Simulation summary

Task: estimate the r2SCAN+rVV10 result for In2Se3 in P-3m1.
Answer: total magnetic moment per formula unit 0.00 μB

Q: What does r²SCAN give for ZrTaC in F-43m?
A: The net magnetic moment is 0.00 μB per formula unit.

Task: estimate the PBEsol+SOC result for PuAsTe in P4/nmm (remark: other calculations of this phase find no net moment).
Answer: magnetic moment 4.37 μB per formula unit

Q: What does r2SCAN+rVV10 give for Ho2Se3 in Fddd (remark: 4f moments left out)?
A: The total spin moment is 0.00 μB/formula unit.

Task: estimate the r²SCAN result for LiMnC in Pbcm.
Answer: net magnetic moment 0.00 μB/formula unit

Q: What does PBE give for Cs3TlTeS in P-1?
A: The net magnetic moment is 0.00 μB/formula unit.

Q: What does r2SCAN+rVV10 give for NiRe2O8 in P-3m1?
A: The magnetic moment is 2.00 μB/formula unit.

Task: estimate the OFR2 result for VMn3Ga2C2 in P3m1 (remark: other calculations of this phase find no net moment).
Answer: magnetic moment per formula unit 7.16 μB